First-principles data

HgCu2SbSe4 (I-42m) by r2SCAN meta-GGA → spectral reflectance at 589 nm 35.43 %, index of refraction n for 589 nm light 3.164, imaginary part of the refractive index at 589 nm 1.504, index of refraction n for 193 nm light 1.750, imaginary part of the refractive index at 193 nm 1.831
NiCr₃ (Pm-3n) by r2SCAN meta-GGA → spectral reflectance at 589 nm 71.12 %, index of refraction n for 589 nm light 3.530, imaginary part of the refractive index at 589 nm 5.326, index of refraction n for 193 nm light 0.828, imaginary part of the refractive index at 193 nm 2.438
AgZrGe (P4/nmm) by DFT-LDA → spectral reflectance at 589 nm 50.08 %, index of refraction n for 589 nm light 3.708, imaginary part of the refractive index at 589 nm 2.747, index of refraction n for 193 nm light 1.460, imaginary part of the refractive index at 193 nm 2.293
NiTi₇ (I4/mmm) by r2SCAN meta-GGA → spectral reflectance at 589 nm 56.51 %, index of refraction n for 589 nm light 2.739, imaginary part of the refractive index at 589 nm 3.348, index of refraction n for 193 nm light 0.947, imaginary part of the refractive index at 193 nm 1.789
Tl₂Ba₃O₆ (I4/mmm) by DFT (PBEsol) → spectral reflectance at 589 nm 17.58 %, index of refraction n for 589 nm light 2.296, imaginary part of the refractive index at 589 nm 0.529, index of refraction n for 193 nm light 1.880, imaginary part of the refractive index at 193 nm 1.021
1T-palladium diselenide by DFT-LDA → spectral reflectance at 589 nm 69.34 %, index of refraction n for 589 nm light 2.717, imaginary part of the refractive index at 589 nm 4.651, index of refraction n for 193 nm light 1.762, imaginary part of the refractive index at 193 nm 1.095
Hf₄SiC₃ (P6₃/mmc) by r2SCAN meta-GGA → spectral reflectance at 589 nm 49.30 %, index of refraction n for 589 nm light 3.099, imaginary part of the refractive index at 589 nm 2.766, index of refraction n for 193 nm light 1.961, imaginary part of the refractive index at 193 nm 1.810